[r2SCAN meta-GGA] LiSc8N4H7F20 (space group P1, No. 1): cell volume V = 474.8 Å³, number of formula units Z = 1, volume per atom = 11.87 Å³
[r2SCAN meta-GGA] Nb2Zr6C7 (space group Fm-3m, No. 225): volume of the conventional unit cell = 798.0 Å³, number of formula units Z = 4
[MS2] Na3Cl2Br (space group P-6m2): unit cell volume = 141.6 Å³, number of atoms in the cell = 6
[SevenNet-0 (machine-learned potential)] Ti3VSi2Ge2 (space group Pm, No. 6): volume of the unit cell = 120.1 Å³, number of atoms in the cell = 8
[rVV10] AlPSe3 (space group C2/m): cell volume (20 atoms) = 524.2 Å³
[HSE06+D3] HgHCO2 (space group C2/m, No. 12): unit cell volume (Z = 4) = 306.4 Å³, volume per atom = 15.32 Å³
[r2SCAN meta-GGA] Li4Cu3Ge2C6 (space group P321): unit-cell volume (Z = 1) = 193.7 Å³
[GGA-PBEsol] HgCdZn2Se4 (space group Pmm2): volume of the conventional unit cell (8 atoms) = 202.2 Å³, volume per atom = 25.27 Å³
[PBE+D3(BJ)] MoNbS4 (space group P-6m2, No. 187): unit cell volume (6 atoms) = 107.6 Å³
[DFT-LDA] HfMgP2 (space group R-3m, No. 166): conventional cell volume (hexagonal axes) = 214.8 Å³, number of formula units Z = 3, volume per atom = 17.90 Å³
[r2SCAN meta-GGA] Pd2LaO4 (space group I41/a, No. 88): conventional cell volume = 363.2 Å³, number of atoms in the cell = 28
[GGA-PBEsol] SnCu4Ni2Sb7 (space group Pm, No. 6): unit-cell volume (Z = 1) = 277.4 Å³
[r2SCAN meta-GGA] MnLaSiO (space group P4/nmm, No. 129): unit cell volume (Z = 2) = 147.8 Å³, volume per atom = 18.48 Å³
[HSE06 hybrid DFT] MgSiO3 post-perovskite: unit cell volume (Z = 4) = 161.8 Å³
[GGA-PBEsol] Cd2SrGe2 (space group I4/mmm, No. 139): volume of the unit cell (10 atoms) = 233.1 Å³
[r2SCAN+U] TaMnBa4O8 (space group Cmmm, No. 65): unit cell volume (28 atoms) = 444.4 Å³, volume per atom = 15.87 Å³